Simulation summary

With PET-OMAD-S (machine-learned potential), we obtain for TiTaVRh [F-43m, cubic] a lowest ω_opt(Γ) (< 0 if imaginary) of 164.4 cm^-1.
Calculations on wurtzite InN (under uniaxial strain of -0.8% in the [11-20] direction) with PET-MAD-S 1.6 (machine-learned potential) yield a lowest ω_opt(Γ) (< 0 if imaginary) of 85.99 cm^-1.
With r2SCAN, we obtain for HgNi [Pm-3m, cubic] (biaxially strained by -1.5% in the (001) plane) a lowest ω_opt(Γ) (< 0 if imaginary) of 173.0 cm^-1.
With PET-OMat-S (machine-learned potential), we obtain for ThFe2Si2 [I4/mmm] (-3.6% uniaxial strain along [100], other dimensions held) a lowest ω_opt(Γ) (< 0 if imaginary) of 137.6 cm^-1.